1. cubic ScTiRhPt (F$\bar{4}$3m, No. 216): r2SCAN meta-GGA number of 5d electrons per platinum atom in filled states 8.9, centre of gravity of the occupied Pt 5d states with respect to the Fermi energy -4.35 eV
2. rhombohedral ScZrZn$_{17}$ (R3m, No. 160): r2SCAN meta-GGA number of 3d electrons per scandium atom in filled states 2.4, centre of gravity of the occupied Sc 3d states with respect to the Fermi energy -1.68 eV, number of 4d electrons per zirconium atom in filled states 3.9, centre of gravity of the occupied Zr 4d states with respect to the Fermi energy -1.96 eV, number of 3d electrons per zinc atom in filled states 10, centre of gravity of the occupied Zn 3d states with respect to the Fermi energy -7.98 eV
3. tetragonal Ba$_2$Pd$_4$AgIn$_3$ (P$\bar{4}$m2, No. 115): r2SCAN meta-GGA number of 5p electrons per barium atom in filled states 6.0, centre of gravity of the occupied Ba 5p states with respect to the Fermi energy -13.68 eV, number of 4d electrons per palladium atom in filled states 9.5, centre of gravity of the occupied Pd 4d states with respect to the Fermi energy -2.79 eV, number of 4d electrons per silver atom in filled states 9.9, centre of gravity of the occupied Ag 4d states with respect to the Fermi energy -4.60 eV
4. monoclinic Sc$_2$VTe$_4$ (Cm, No. 8): r²SCAN+rVV10 number of 3d electrons per scandium atom in filled states 1.7, mean energy of the filled scandium 3d states measured from the valence band edge -2.51 eV, number of 3d electrons per vanadium atom in filled states 3.8, mean energy of the filled vanadium 3d states measured from the valence band edge -1.05 eV, number of 5s electrons per tellurium atom in filled states 1.8, mean energy of the filled tellurium 5s states measured from the valence band edge -11.10 eV
5. triclinic ScHfV$_2$O$_6$ (P1, No. 1): r²SCAN+U number of 3d electrons per scandium atom in filled states 1.2, mean energy of the filled scandium 3d states measured from the valence band edge -5.28 eV, number of 5d electrons per hafnium atom in filled states 1.7, mean energy of the filled hafnium 5d states measured from the valence band edge -5.90 eV, number of 3d electrons per vanadium atom in filled states 3.3, mean energy of the filled vanadium 3d states measured from the valence band edge -2.07 eV
6. ZnSeO4 (Pnma): r2SCAN meta-GGA number of 3d electrons per zinc atom in filled states 9.9, mean energy of the filled zinc 3d states measured from the valence band edge -4.00 eV, number of 4p electrons per selenium atom in filled states 1.4, mean energy of the filled selenium 4p states measured from the valence band edge -5.70 eV, number of 2p electrons per oxygen atom in filled states 5.0, mean energy of the filled oxygen 2p states measured from the valence band edge -2.67 eV
7. RuRhSn4 (I4/mcm): r2SCAN meta-GGA number of 5p electrons per tin atom in filled states 2.5, centre of gravity of the occupied Sn 5p states with respect to the Fermi energy -3.69 eV
8. monoclinic Ag$_2$Zn$_8$Ga (C2/m, No. 12): r2SCAN meta-GGA number of 4d electrons per silver atom in filled states 9.9, centre of gravity of the occupied Ag 4d states with respect to the Fermi energy -5.60 eV, number of 3d electrons per zinc atom in filled states 10, centre of gravity of the occupied Zn 3d states with respect to the Fermi energy -7.90 eV, number of 4s electrons per gallium atom in filled states 1.7, centre of gravity of the occupied Ga 4s states with respect to the Fermi energy -6.63 eV
9. tetragonal La$_3$TaPd$_{12}$ (P4/mmm, No. 123): r2SCAN meta-GGA number of 4d electrons per palladium atom in filled states 9.2, centre of gravity of the occupied Pd 4d states with respect to the Fermi energy -3.16 eV
10. tetragonal CaFe$_2$Ga$_2$C (P4/mmm, No. 123): r2SCAN meta-GGA number of 3d electrons per iron atom in filled states 6.7, centre of gravity of the occupied Fe 3d states with respect to the Fermi energy -2.94 eV, number of 4s electrons per gallium atom in filled states 1.3, centre of gravity of the occupied Ga 4s states with respect to the Fermi energy -7.20 eV, number of 4p electrons per gallium atom in filled states 2.5, centre of gravity of the occupied Ga 4p states with respect to the Fermi energy -3.12 eV
11. CsRb(N3)2 (I422): r2SCAN meta-GGA number of 5p electrons per cesium atom in filled states 6.0, mean energy of the filled cesium 5p states measured from the valence band edge -6.93 eV, number of 4p electrons per rubidium atom in filled states 6.0, mean energy of the filled rubidium 4p states measured from the valence band edge -9.89 eV, number of 2p electrons per nitrogen atom in filled states 3.3, mean energy of the filled nitrogen 2p states measured from the valence band edge -3.86 eV
12. rhombohedral Zr$_2$AsS$_2$ (R$\bar{3}$m, No. 166): r²SCAN+rVV10 number of 4d electrons per zirconium atom in filled states 2.8, number of 4s electrons per arsenic atom in filled states 1.5, centre of gravity of the occupied As 4s states with respect to the Fermi energy -12.04 eV, number of 4p electrons per arsenic atom in filled states 3.9, centre of gravity of the occupied As 4p states with respect to the Fermi energy -4.05 eV, number of 3p electrons per sulfur atom in filled states 4.5
13. Rh2FeSn (Fm-3m): r2SCAN meta-GGA number of 4d electrons per rhodium atom in filled states 8.5, centre of gravity of the occupied Rh 4d states with respect to the Fermi energy -3.07 eV, number of 3d electrons per iron atom in filled states 6.5, centre of gravity of the occupied Fe 3d states with respect to the Fermi energy -3.88 eV, number of 5s electrons per tin atom in filled states 1.3, centre of gravity of the occupied Sn 5s states with respect to the Fermi energy -9.11 eV
14. orthorhombic GdPtAl (Pnma, No. 62): r2SCAN meta-GGA number of 5d electrons per gadolinium atom in filled states 2.1, centre of gravity of the occupied Gd 5d states with respect to the Fermi energy -2.84 eV, number of 4f electrons per gadolinium atom in filled states 7.1, centre of gravity of the occupied Gd 4f states with respect to the Fermi energy -5.35 eV, number of 5d electrons per platinum atom in filled states 8.9, centre of gravity of the occupied Pt 5d states with respect to the Fermi energy -3.94 eV
15. tetragonal HfPdPtCu (I$\bar{4}$m2, No. 119): r2SCAN meta-GGA number of 5d electrons per hafnium atom in filled states 3.0, centre of gravity of the occupied Hf 5d states with respect to the Fermi energy -3.30 eV, number of 4d electrons per palladium atom in filled states 9.2, centre of gravity of the occupied Pd 4d states with respect to the Fermi energy -3.70 eV, number of 5d electrons per platinum atom in filled states 9.0, centre of gravity of the occupied Pt 5d states with respect to the Fermi energy -3.83 eV
16. monoclinic Th$_2$Re$_2$Si$_2$C (C2/m, No. 12): r2SCAN meta-GGA number of 3p electrons per silicon atom in filled states 2.7, centre of gravity of the occupied Si 3p states with respect to the Fermi energy -3.46 eV, number of 2p electrons per carbon atom in filled states 3.0, centre of gravity of the occupied C 2p states with respect to the Fermi energy -4.34 eV
17. trigonal NiSb$_2$O$_6$ (P321, No. 150): r²SCAN+U number of 2p electrons per oxygen atom in filled states 5.1, mean energy of the filled oxygen 2p states measured from the valence band edge -3.16 eV
18. tetragonal LaCrC (P4/nmm, No. 129): r²SCAN+rVV10 number of 2p electrons per carbon atom in filled states 3.2, centre of gravity of the occupied C 2p states with respect to the Fermi energy -3.52 eV
19. monoclinic CaPt$_2$SnSb (P2$_1$/m, No. 11): r2SCAN meta-GGA number of 5d electrons per platinum atom in filled states 9.2, centre of gravity of the occupied Pt 5d states with respect to the Fermi energy -3.70 eV, number of 5s electrons per tin atom in filled states 1.5, centre of gravity of the occupied Sn 5s states with respect to the Fermi energy -7.96 eV, number of 5p electrons per tin atom in filled states 2.9, centre of gravity of the occupied Sn 5p states with respect to the Fermi energy -3.59 eV
20. tetragonal V$_8$Al$_7$ (P4$_2$/mnm, No. 136): r2SCAN meta-GGA number of 3d electrons per vanadium atom in filled states 4.0, centre of gravity of the occupied V 3d states with respect to the Fermi energy -1.50 eV, number of 3p electrons per aluminum atom in filled states 2.4, centre of gravity of the occupied Al 3p states with respect to the Fermi energy -3.39 eV
21. monoclinic HfNbCoSi$_2$ (C2/m, No. 12): r2SCAN meta-GGA number of 3p electrons per silicon atom in filled states 2.9, centre of gravity of the occupied Si 3p states with respect to the Fermi energy -4.00 eV
22. orthorhombic Th(SO$_4$)(OH)$_2$ (Pnma, No. 62): r2SCAN meta-GGA number of 6d electrons per thorium atom in filled states 1.3, mean energy of the filled thorium 6d states measured from the valence band edge -3.51 eV, number of 5f electrons per thorium atom in filled states 0.5, mean energy of the filled thorium 5f states measured from the valence band edge -2.10 eV, number of 1s electrons per hydrogen atom in filled states 0.3, mean energy of the filled hydrogen 1s states measured from the valence band edge -4.89 eV
23. monoclinic lithium magnesium uranium selenide Li3Mg2USe6 (C2/m, #12): r2SCAN meta-GGA number of 6d electrons per uranium atom in filled states 2.7, number of 5f electrons per uranium atom in filled states 2.9, mean energy of the filled uranium 5f states measured from the valence band edge -0.58 eV, number of 4p electrons per selenium atom in filled states 4.9, mean energy of the filled selenium 4p states measured from the valence band edge -1.72 eV
24. orthorhombic La$_3$RuAu$_2$ (Cmmm, No. 65): r2SCAN meta-GGA number of 5d electrons per gold atom in filled states 9.6, centre of gravity of the occupied Au 5d states with respect to the Fermi energy -4.97 eV
25. Ba2Ca3InAl5 (P-6m2): r2SCAN meta-GGA number of 5p electrons per barium atom in filled states 6.0, centre of gravity of the occupied Ba 5p states with respect to the Fermi energy -13.95 eV, number of 5s electrons per indium atom in filled states 1.6, centre of gravity of the occupied In 5s states with respect to the Fermi energy -4.87 eV, number of 5p electrons per indium atom in filled states 3.4, centre of gravity of the occupied In 5p states with respect to the Fermi energy -0.67 eV
26. tetragonal Rb$_2$CrSnBr$_6$ (I4/mmm, No. 139): r²SCAN+U+rVV10 number of 4p electrons per rubidium atom in filled states 6.0, centre of gravity of the occupied Rb 4p states with respect to the Fermi energy -11.91 eV, number of 3d electrons per chromium atom in filled states 4.7, centre of gravity of the occupied Cr 3d states with respect to the Fermi energy -2.59 eV, number of 5s electrons per tin atom in filled states 1.9, centre of gravity of the occupied Sn 5s states with respect to the Fermi energy -6.36 eV
27. tetragonal SrNiRhP$_2$ (I$\bar{4}$m2, No. 119): r2SCAN meta-GGA number of 3d electrons per nickel atom in filled states 8.9, centre of gravity of the occupied Ni 3d states with respect to the Fermi energy -2.44 eV, number of 4d electrons per rhodium atom in filled states 8.4, centre of gravity of the occupied Rh 4d states with respect to the Fermi energy -3.77 eV, number of 3p electrons per phosphorus atom in filled states 3.9, centre of gravity of the occupied P 3p states with respect to the Fermi energy -4.32 eV
28. tetragonal NiPtSnO$_6$ (P4$_2$nm, No. 102): r²SCAN+U number of 5p electrons per tin atom in filled states 0.8, centre of gravity of the occupied Sn 5p states with respect to the Fermi energy -4.61 eV, number of 2p electrons per oxygen atom in filled states 4.9, centre of gravity of the occupied O 2p states with respect to the Fermi energy -3.22 eV
29. RbKMnCl6 (P312): r²SCAN+U+rVV10 number of 3p electrons per chlorine atom in filled states 5.5, mean energy of the filled chlorine 3p states measured from the valence band edge -1.30 eV
30. ScZr2Fe3 (P4/mmm): r2SCAN meta-GGA number of 3d electrons per scandium atom in filled states 1.9, centre of gravity of the occupied Sc 3d states with respect to the Fermi energy -1.52 eV, number of 4d electrons per zirconium atom in filled states 3.2, centre of gravity of the occupied Zr 4d states with respect to the Fermi energy -2.06 eV, number of 3d electrons per iron atom in filled states 6.9, centre of gravity of the occupied Fe 3d states with respect to the Fermi energy -1.69 eV
31. orthorhombic Rb$_2$AgSnBr$_5$ (Cmc2$_1$, No. 36): r²SCAN+rVV10 number of 5p electrons per tin atom in filled states 1.4, number of 4p electrons per bromine atom in filled states 5.6, mean energy of the filled bromine 4p states measured from the valence band edge -2.11 eV
32. monoclinic Ag$_3$Bi$_4$S$_8$ (C2/m, No. 12): r2SCAN meta-GGA number of 4d electrons per silver atom in filled states 9.8, centre of gravity of the occupied Ag 4d states with respect to the Fermi energy -3.36 eV, number of 6s electrons per bismuth atom in filled states 1.9, centre of gravity of the occupied Bi 6s states with respect to the Fermi energy -10.53 eV, number of 6p electrons per bismuth atom in filled states 2.2, number of 3p electrons per sulfur atom in filled states 4.7